Within r2SCAN meta-GGA, orthorhombic IrPd2Zn8 in Immm is found to have a unit-cell volume (22 atoms) of 314.2 Å³.
rhombohedral KLaIn2Cl6 in R3 was studied in r2SCAN meta-GGA, where its volume of the unit cell (hexagonal axes, Z = 3) equals 1036 Å³.
cubic UPt4Sn in F-43m was studied in DFT (PBEsol), where its cell volume V (24 atoms) equals 429.8 Å³ and its volume per atom equals 17.91 Å³.
GeSi3 in P3m1 was studied in GFN1-xTB (tight binding), where its cell volume V equals 180.3 Å³ and its number of formula units Z equals 2.
Within HSEsol, Sc4CPb2 in I4/mmm is found to have a volume of the conventional unit cell of 293.4 Å³ and a number of atoms in the cell of 14.
Within PET-MAD-S 1.6+D3(BJ) (machine-learned potential), monoclinic HfCl4 in P2/c is found to have a cell volume of 272.0 Å³ and a number of atoms in the cell of 10.
Within r²SCAN+rVV10, tetragonal MgHgSi2As4 in I-4 is found to have a unit cell volume of 374.9 Å³ and a number of formula units Z of 2.
tetragonal Zn2GeS4 in I-42m was studied in r2SCAN meta-GGA, where its cell volume V equals 297.4 Å³ and its number of atoms in the cell equals 14.
orthorhombic CsRbAl2BrCl5 in Imm2 was studied in DFT (PBEsol), where its cell volume equals 564.4 Å³ and its number of atoms in the cell equals 20.
tetragonal LaIrSi3 in I4mm was studied in DFT (PBE), where its volume of the conventional unit cell (10 atoms) equals 182.8 Å³.
Within DFT (PBEsol), monoclinic Ca2Hg2Zn3S7 in Cm is found to have a conventional cell volume of 663.0 Å³ and a number of formula units Z of 2.
monoclinic ScMg3Al5C6 in Cm was studied in r²SCANh, where its unit cell volume (Z = 2) equals 348.6 Å³.
Within r2SCAN meta-GGA, tetragonal Na2CuPS4 in I-4 is found to have a unit cell volume (Z = 2) of 334.8 Å³ and a volume per atom of 20.93 Å³.
hexagonal WP in P-6m2 was studied in PET-OMAD-S (machine-learned potential), where its unit cell volume equals 28.48 Å³ and its number of formula units Z equals 1.
orthorhombic PdCuNiSn in Pmm2 was studied in PET-OMat-S (machine-learned potential), where its unit-cell volume equals 117.3 Å³, its number of formula units Z equals 2 and its volume per atom equals 14.66 Å³.
Within r2SCAN meta-GGA, orthorhombic Ag7O8(NO3) in Fmm2 is found to have a unit cell volume of 966.0 Å³, a number of formula units Z of 4 and a volume per atom of 12.71 Å³.
rhombohedral InAlPSb in R3m was studied in r²SCAN+rVV10, where its cell volume (hexagonal axes, 24 atoms) equals 649.0 Å³.
Within DFT-LDA, γ-Ge3N4 is found to have a unit cell volume (56 atoms) of 548.6 Å³.
Within DFT (PBEsol), B2 MgSc is found to have a unit-cell volume (Z = 1) of 45.23 Å³.
tetragonal La12In3Bi in P4/mmm was studied in r2SCAN meta-GGA, where its cell volume V equals 524.6 Å³ and its number of formula units Z equals 1.
tetragonal ordered AlP0.6As0.4 in I-4m2 was studied in AM05, where its volume of the unit cell equals 430.1 Å³ and its number of atoms in the cell equals 20.
Within DFT-LDA, zinc-blende GaP in F-43m is found to have a cell volume (Z = 4) of 156.4 Å³.
Cs3Rb2AtO6 in C2/m was studied in r2SCAN meta-GGA, where its unit cell volume equals 532.8 Å³ and its number of formula units Z equals 2.
Within DFT (PBEsol), monoclinic Al4SnO8 in C2/m is found to have a unit cell volume (Z = 2) of 276.2 Å³.